Simulation summary

formula  functional  remark  Cahill-Watson-Pohl minimum thermal conductivity at room temperature [W m-1 K-1]  Cahill-Pohl minimum thermal conductivity at high temperature [W m-1 K-1]  P-wave velocity V_P [km s⁻¹]  S-wave velocity [km s⁻¹]
melt-quenched amorphous B0.608N0.392:H (26 at.% H, mass density 2.031 g cm⁻³)  r²SCAN+rVV10  a learned potential made the glass  1.8  3.1  9.92  5.61
melt-quenched amorphous Si23.5Y15.1O44.8N16.6  r²SCAN+rVV10  a learned potential made the glass  1.1  1.3  6.17  3.39
amorphous Ge22Sb9Te45Se24  r²SCAN+rVV10  a learned potential made the glass; its conductivities tend to be high  0.25  0.26  2.28  1.24
melt-quenched amorphous Ti/La-doped HfO2 (13 cation % Ti and 11 cation % La)  r²SCAN+rVV10  a learned potential made the glass  0.92  1.0  4.92  2.49
melt-quenched amorphous Hf20.5Sc18.9O43N17.6  r²SCAN+rVV10  a learned potential made the glass  0.99  1.1  5.38  2.79
melt-quenched amorphous Zn-Ge-Ga-O (cation ratio Zn:Ge:Ga = 67:25:8)  r²SCAN+rVV10  a learned potential made the glass  0.89  0.98  4.82  2.37
melt-quenched amorphous La37.1Hf3.2O54.9N4.8  r²SCAN+rVV10  a learned potential made the glass  0.67  0.71  4.29  2.14
amorphous In74Si26 oxide  r²SCAN+rVV10  a learned potential made the glass  0.91  1.0  5.01  2.52
melt-quenched amorphous Hf-La-O (cation ratio Hf:La = 54:46)  r²SCAN+rVV10  a learned potential made the glass  0.78  0.85  4.47  2.31
melt-quenched amorphous Hf-Zr-La-Nb-O (cation ratio Hf:Zr:La:Nb = 31:29:21:19)  r²SCAN+rVV10  a learned potential made the glass  0.87  0.97  4.81  2.53
melt-quenched amorphous La-Ti-Al-Hf-O (cation ratio La:Ti:Al:Hf = 59:28:8:5)  r²SCAN+rVV10  a learned potential made the glass  0.83  0.91  4.84  2.45
melt-quenched amorphous Si-Y-O (cation ratio Si:Y = 63:37)  r²SCAN+rVV10  a learned potential made the glass  0.97  1.1  5.33  2.96
melt-quenched amorphous Zr-Ti-Y-O (cation ratio Zr:Ti:Y = 57:22:21)  r²SCAN+rVV10  a learned potential made the glass  1.1  1.3  6.06  3.08
amorphous Nb50La27Al23 oxide  r²SCAN+rVV10  a learned potential made the glass  0.88  0.98  4.97  2.56